DFT results

AuMgSrGe2 (space group #119) by r2SCAN -> D(E_F) 0.22 per eV per atom
Cu4LaSr3O8 (space group #26) by r2SCAN -> m_h* along b 0.33 m0, hole effective mass along [001] 0.33 m0, hole eff. mass (a direction) 3.0 m0
WFe3Al2 (space group P4/mmm) by r2SCAN -> closest Fe–Al contact distance 2.53 angstrom, closest W–Fe contact distance 2.59 angstrom
ZnRh5Mg2As2 (space group #127) by r2SCAN -> unscreened Drude plasma frequency ħω_p 3.60 eV, minimum principal-axis bare plasma energy ħω_p,min 2.40 eV, lowest volume plasmon energy E_p 18.40 eV, plasmonic quality factor −ε_1/ε_2 at 633 nm 0.19, solar absorptivity of the opaque material 42 %, daylight transmittance of a 10 nm film 30 %